DFT results

r2SCAN meta-GGA gives YRh2Ga2 (I4/mmm) a width of the photon-energy range with hyperbolic dispersion of 0.00 eV and an average imaginary part of the interband relative permittivity (800–2500 nm) of 24.
r2SCAN meta-GGA predicts that SrAu8Bi3 (P3m1) has a width of the photon-energy range with hyperbolic dispersion of 0.00 eV and an average imaginary part of the interband relative permittivity (800–2500 nm) of 45.